Ca3Hf2ZrP6 (C2/m) by DFT (r2SCAN) → plasma frequency ωp 2.00 eV, Fermi-surface rms average of vF 5.55 ×10⁵ m/s, product of electrical resistivity ρ and carrier mean free path λ 69.7 ×10⁻¹⁶ Ω m², ħω_p,min 1.74 eV, maximum Drude plasma frequency 2.14 eV, resistivity–mean free path product along the best axis 62.0 ×10⁻¹⁶ Ω m²
SrZn5 (Pnma) by phonons alone in r2SCAN, at 300 K → electron MFP at 300 K from r²SCAN 6.1 nm
AgGaS2 (Pna21), interstitial Ga by r2SCAN with HSE06 band edges (remark: further charges may be stable) → number of unpaired spins in charge state +3 0.00, number of unpaired spins in charge state +2 1, number of unpaired spins in charge state +1 0.00
orthorhombic FeTiV2 (Immm) by DFT (r2SCAN) → real permittivity ε′ at 633 nm 3.8, Im(ε) at 633 nm 39
orthorhombic Ni3Rh4 (Immm) by DFT (r2SCAN) → real permittivity ε′ at 633 nm -22, Im(ε) at 633 nm 34
TiAu2 (I4/mmm), +2.4% biaxial strain in the (100) plane, other dimensions held by DFT (PBEsol) (remark: without LO-TO splitting) → top zone-centre optical mode 198 cm^-1
cubic F6RaRb (Pm-3), uniaxial [001] strain of +1% by DFT (PBEsol) → atomic volume 17.4 Å³/atom
rhombohedral AlB5N6 (R3) by DFT-LDA → atomic volume 6.5 Å³/atom
Pd3Pt5Se8 (Pmmm) by hybrid DFT (HSE06) → atomic volume 21.7 Å³/atom
tetragonal Au8NbW (P4/m) by PBEsol+DMFT → computed band gap 0.00 eV
orthorhombic AsBa2GaTe5 (Pnma) by hybrid DFT (HSE06) → computed direct band gap 1.79 eV, computed band gap with SOC 1.45 eV, computed minimum direct band gap with spin-orbit coupling 1.63 eV
Fe2Ni9Sb (P4/mmm) by DFT (r2SCAN) → bulk resistivity times mean free path along the axis where the product is largest 71.5 ×10⁻¹⁶ Ω m²